r²SCAN gives Au3In2Sn (Immm) a unit cell volume of 275.4 Å³, a number of formula units Z of 2 and a volume per atom of 22.95 Å³.

PBE gives SrHfF6 (Cmme) a unit cell volume of 453.8 Å³ and a number of formula units Z of 4.